{"compound": "Zn7Al3", "space_group": "C2/m", "method": "r2SCAN", "energy above hull [meV/atom]": 40, "cohesive energy [eV/atom]": 2.07, "states at Fermi level [per eV per atom]": 0.28, "unenhanced Sommerfeld coefficient [mJ/(mol K²)]": 6.6, "density [g/cm³]": 5.98}
{"compound": "orthorhombic BaPd₂Si", "space_group": "#63", "method": "r2SCAN", "energy above hull [meV/atom]": 23, "cohesive energy [eV/atom]": 4.46, "states at Fermi level [per eV per atom]": 0.39, "unenhanced Sommerfeld coefficient [mJ/(mol K²)]": 3.72, "density [g/cm³]": 6.95}
{"compound": "monoclinic Ba₈PtAu₂In", "space_group": "#10", "method": "r2SCAN", "energy above hull [meV/atom]": 60, "cohesive energy [eV/atom]": 3.12, "states at Fermi level [per eV per atom]": 0.86, "unenhanced Sommerfeld coefficient [mJ/(mol K²)]": 24.2, "density [g/cm³]": 4.98, "formation energy with spin-orbit coupling [eV/atom]": -0.504}
{"compound": "tetragonal MnGa", "space_group": "#141", "method": "r2SCAN", "energy above hull [meV/atom]": 27, "cohesive energy [eV/atom]": 3.24, "states at Fermi level [per eV per atom]": 0.30, "unenhanced Sommerfeld coefficient [mJ/(mol K²)]": 1.40, "density [g/cm³]": 7.35}
{"compound": "triclinic AcSi₇P₁₀", "space_group": "#1", "method": "r2SCAN", "energy above hull [meV/atom]": 20, "cohesive energy [eV/atom]": 4.25, "states at Fermi level [per eV per atom]": 0.22, "unenhanced Sommerfeld coefficient [mJ/(mol K²)]": 9.2, "density [g/cm³]": 3.39, "formation energy with spin-orbit coupling [eV/atom]": -0.353}
{"compound": "monoclinic BaPdZrTe₃", "space_group": "#11", "method": "r2SCAN+rVV10", "energy above hull [meV/atom]": 9, "cohesive energy [eV/atom]": 4.65, "states at Fermi level [per eV per atom]": 0.12, "unenhanced Sommerfeld coefficient [mJ/(mol K²)]": 1.62, "density [g/cm³]": 6.79, "formation energy with spin-orbit coupling [eV/atom]": -1.278}
{"compound": "MoFe2Pt", "space_group": "I-4m2", "method": "r2SCAN", "energy above hull [meV/atom]": 154, "cohesive energy [eV/atom]": 5.21, "states at Fermi level [per eV per atom]": 0.66, "unenhanced Sommerfeld coefficient [mJ/(mol K²)]": 6.16, "density [g/cm³]": 12.3, "formation energy with spin-orbit coupling [eV/atom]": -0.047}
{"compound": "monoclinic NbS₃Br", "space_group": "#12", "method": "r2SCAN+rVV10", "energy above hull [meV/atom]": 39, "cohesive energy [eV/atom]": 4.35, "states at Fermi level [per eV per atom]": 0.31, "unenhanced Sommerfeld coefficient [mJ/(mol K²)]": 3.70, "density [g/cm³]": 4.08}
{"compound": "triclinic MnAsO₂", "space_group": "#2", "method": "r2SCAN+U", "energy above hull [meV/atom]": 245, "states at Fermi level [per eV per atom]": 0.28, "unenhanced Sommerfeld coefficient [mJ/(mol K²)]": 2.68, "density [g/cm³]": 5.38}
{"compound": "hexagonal Ca₂CoGa₃", "space_group": "#194", "method": "r2SCAN", "energy above hull [meV/atom]": 86, "cohesive energy [eV/atom]": 3.30, "states at Fermi level [per eV per atom]": 0.42, "unenhanced Sommerfeld coefficient [mJ/(mol K²)]": 6.00, "density [g/cm³]": 5.15}
{"compound": "monoclinic MgHfAu₆", "space_group": "#12", "method": "r2SCAN", "energy above hull [meV/atom]": 26, "cohesive energy [eV/atom]": 4.01, "states at Fermi level [per eV per atom]": 0.32, "unenhanced Sommerfeld coefficient [mJ/(mol K²)]": 6.00, "density [g/cm³]": 16.27, "formation energy with spin-orbit coupling [eV/atom]": -0.453}
{"compound": "Ca2YbBN3", "space_group": "P4/mmm", "method": "r2SCAN", "energy above hull [meV/atom]": 17, "cohesive energy [eV/atom]": 5.13, "states at Fermi level [per eV per atom]": 0.56, "unenhanced Sommerfeld coefficient [mJ/(mol K²)]": 9.17, "density [g/cm³]": 5.16, "formation energy with spin-orbit coupling [eV/atom]": -1.317}
{"compound": "orthorhombic Sc₂Hf₂Zr", "space_group": "#63", "method": "r2SCAN", "energy above hull [meV/atom]": 85, "cohesive energy [eV/atom]": 5.22, "states at Fermi level [per eV per atom]": 1.36, "unenhanced Sommerfeld coefficient [mJ/(mol K²)]": 16.05, "density [g/cm³]": 7.59, "formation energy with spin-orbit coupling [eV/atom]": 0.071}
{"compound": "orthorhombic AgCu₂GaSe₄", "space_group": "#31", "method": "r2SCAN", "energy above hull [meV/atom]": 44, "cohesive energy [eV/atom]": 3.28, "states at Fermi level [per eV per atom]": 0.74, "unenhanced Sommerfeld coefficient [mJ/(mol K²)]": 14.00, "density [g/cm³]": 5.76}
{"compound": "hexagonal Zr₁₀Si₃Sb₃", "space_group": "#189", "method": "r2SCAN", "energy above hull [meV/atom]": 83, "cohesive energy [eV/atom]": 5.71, "states at Fermi level [per eV per atom]": 0.55, "unenhanced Sommerfeld coefficient [mJ/(mol K²)]": 20.8, "density [g/cm³]": 6.77, "formation energy with spin-orbit coupling [eV/atom]": -0.797}
{"compound": "orthorhombic IrPd₂In₃", "space_group": "#65", "method": "r2SCAN", "energy above hull [meV/atom]": 58, "cohesive energy [eV/atom]": 4.16, "states at Fermi level [per eV per atom]": 0.44, "unenhanced Sommerfeld coefficient [mJ/(mol K²)]": 6.18, "density [g/cm³]": 12.04, "formation energy with spin-orbit coupling [eV/atom]": -0.395}
{"compound": "cubic MoMn₂", "space_group": "#227", "method": "r2SCAN", "energy above hull [meV/atom]": 128, "cohesive energy [eV/atom]": 3.90, "states at Fermi level [per eV per atom]": 0.66, "unenhanced Sommerfeld coefficient [mJ/(mol K²)]": 4.65, "density [g/cm³]": 8.32}
{"compound": "tetragonal Y₂Ni₄GaSi₃", "space_group": "#115", "method": "r2SCAN", "energy above hull [meV/atom]": 5, "cohesive energy [eV/atom]": 5.19, "states at Fermi level [per eV per atom]": 0.54, "unenhanced Sommerfeld coefficient [mJ/(mol K²)]": 12.8, "density [g/cm³]": 6.29}
{"compound": "monoclinic Na₃Ce₂MnS₆", "space_group": "#12", "method": "r2SCAN", "energy above hull [meV/atom]": 16, "cohesive energy [eV/atom]": 4.44, "states at Fermi level [per eV per atom]": 0.86, "unenhanced Sommerfeld coefficient [mJ/(mol K²)]": 24.2, "density [g/cm³]": 3.63}
{"compound": "hexagonal Hf₄C₂BiSe", "space_group": "#187", "method": "r2SCAN", "energy above hull [meV/atom]": 14, "cohesive energy [eV/atom]": 6.67, "states at Fermi level [per eV per atom]": 0.28, "unenhanced Sommerfeld coefficient [mJ/(mol K²)]": 5.20, "density [g/cm³]": 12.53, "formation energy with spin-orbit coupling [eV/atom]": -0.975}
{"compound": "monoclinic Tl₃MnCr₂S₆", "space_group": "#12", "method": "r2SCAN", "energy above hull [meV/atom]": 26, "cohesive energy [eV/atom]": 3.64, "states at Fermi level [per eV per atom]": 0.26, "unenhanced Sommerfeld coefficient [mJ/(mol K²)]": 7.3, "density [g/cm³]": 6.40, "formation energy with spin-orbit coupling [eV/atom]": -0.760}
{"compound": "orthorhombic SrMgInAl₂", "space_group": "#44", "method": "r2SCAN", "energy above hull [meV/atom]": 17, "cohesive energy [eV/atom]": 2.92, "states at Fermi level [per eV per atom]": 0.25, "unenhanced Sommerfeld coefficient [mJ/(mol K²)]": 2.90, "density [g/cm³]": 3.75}
{"compound": "trigonal FeTiIrO₆", "space_group": "#163", "method": "r2SCAN+U", "energy above hull [meV/atom]": 97, "states at Fermi level [per eV per atom]": 0.31, "unenhanced Sommerfeld coefficient [mJ/(mol K²)]": 6.48, "density [g/cm³]": 6.92, "formation energy with spin-orbit coupling [eV/atom]": -1.852}
{"compound": "tetragonal PdZnAl₄", "space_group": "#141", "method": "r2SCAN", "energy above hull [meV/atom]": 0.0, "cohesive energy [eV/atom]": 3.67, "states at Fermi level [per eV per atom]": 0.30, "unenhanced Sommerfeld coefficient [mJ/(mol K²)]": 4.20, "density [g/cm³]": 4.52}
{"compound": "trigonal Y₃SbP₂", "space_group": "#164", "method": "r2SCAN", "energy above hull [meV/atom]": 33, "cohesive energy [eV/atom]": 5.29, "states at Fermi level [per eV per atom]": 0.16, "unenhanced Sommerfeld coefficient [mJ/(mol K²)]": 2.28, "density [g/cm³]": 4.98, "formation energy with spin-orbit coupling [eV/atom]": -1.684}
{"compound": "tetragonal PdPt₆Sb", "space_group": "#123", "method": "r2SCAN", "energy above hull [meV/atom]": 68, "cohesive energy [eV/atom]": 5.18, "states at Fermi level [per eV per atom]": 1.15, "unenhanced Sommerfeld coefficient [mJ/(mol K²)]": 21.60, "density [g/cm³]": 18.34, "formation energy with spin-orbit coupling [eV/atom]": -0.073}
{"compound": "hexagonal Hf₆FeSn₂", "space_group": "#189", "method": "r2SCAN", "energy above hull [meV/atom]": 0.0, "cohesive energy [eV/atom]": 5.80, "states at Fermi level [per eV per atom]": 0.73, "unenhanced Sommerfeld coefficient [mJ/(mol K²)]": 15.48, "density [g/cm³]": 12.18, "formation energy with spin-orbit coupling [eV/atom]": -0.320}
{"compound": "CsCl-type ScRu", "method": "r2SCAN", "energy above hull [meV/atom]": 0.0, "cohesive energy [eV/atom]": 5.72, "states at Fermi level [per eV per atom]": 0.76, "unenhanced Sommerfeld coefficient [mJ/(mol K²)]": 3.60, "density [g/cm³]": 7.45, "measured": "density = 7.4 g/cm³ (B2)"}
{"compound": "Ag5TeSe4", "space_group": "P-1", "method": "r2SCAN", "energy above hull [meV/atom]": 104, "cohesive energy [eV/atom]": 2.68, "states at Fermi level [per eV per atom]": 0.12, "unenhanced Sommerfeld coefficient [mJ/(mol K²)]": 2.8, "density [g/cm³]": 6.88, "formation energy with spin-orbit coupling [eV/atom]": 0.000}
{"compound": "cubic YIr₄In", "space_group": "#216", "method": "r2SCAN", "energy above hull [meV/atom]": 71, "cohesive energy [eV/atom]": 6.27, "states at Fermi level [per eV per atom]": 0.96, "unenhanced Sommerfeld coefficient [mJ/(mol K²)]": 13.62, "density [g/cm³]": 15.48, "formation energy with spin-orbit coupling [eV/atom]": -0.452}
{"compound": "orthorhombic ScIn₂", "space_group": "#65", "method": "r2SCAN", "energy above hull [meV/atom]": 0.0, "cohesive energy [eV/atom]": 3.41, "states at Fermi level [per eV per atom]": 0.45, "unenhanced Sommerfeld coefficient [mJ/(mol K²)]": 3.18, "density [g/cm³]": 6.73}
{"compound": "monoclinic AsP₂", "space_group": "#12", "method": "r2SCAN+rVV10", "energy above hull [meV/atom]": 123, "cohesive energy [eV/atom]": 3.26, "states at Fermi level [per eV per atom]": 0.11, "unenhanced Sommerfeld coefficient [mJ/(mol K²)]": 0.78, "density [g/cm³]": 3.28}